DFT results

With r²SCAN, we obtain for SrAg2Au [Cmcm] an elastic constant C44 of 17.5 GPa, an elastic constant C55 of 33.1 GPa and an elastic constant C66 of 20.0 GPa.